Task: estimate the hybrid DFT (HSE06) result for the beryllium-zinc pair (Be_Ga–Zn_Ga) in β-gallium sesquioxide (space group C2/m) (remark: the host may rearrange around Be_Ga–Zn_Ga(+2)).
Answer: binding energy (Fermi level at the host's own trapped hole's level, positive if bound) 0.50 eV

Task: estimate the hybrid DFT (HSE06) result for the oxygen-vacancy pair (O_N–v_N) in wurtzite gallium mononitride.
Answer: binding energy ((O_N-v_N)[4+] formed from O_N[+] + v_N[3+], positive if bound) -1.21 eV, binding energy ((O_N-v_N)[2+] formed from O_N[+] + v_N[+], positive if bound) -0.39 eV, binding energy ((O_N-v_N)[+] formed from O_N[+] + v_N[0], positive if bound) 0.23 eV and binding energy ((O_N-v_N)[0] formed from O_N[+] + v_N[-], positive if bound) 0.88 eV

Q: What does DFT (r2SCAN) give for the aluminum-oxygen pair (Al_Si–O_N) in sinoite (disilicon dinitride oxide) (remark: the host may rearrange around Al_Si–O_N(-2))?
A: The binding energy ((Al_Si-O_N)[2-] formed from Al_Si[-] + O_N[-], positive if bound) is -0.30 eV.

Q: What does hybrid DFT (HSE06) give for the fluorine-titanium pair (F_O–Ti_Zr) in monoclinic zirconium(IV) oxide (space group P2₁/c)?
A: The binding energy ((F_O-Ti_Zr)[+] formed from F_O[+] + Ti_Zr[0], positive if bound) is 0.11 eV, the binding energy ((F_O-Ti_Zr)[0] formed from F_O[+] + Ti_Zr[-], positive if bound) is 0.43 eV and the binding energy ((F_O-Ti_Zr)[-] formed from F_O[0] + Ti_Zr[-], positive if bound) is 0.70 eV.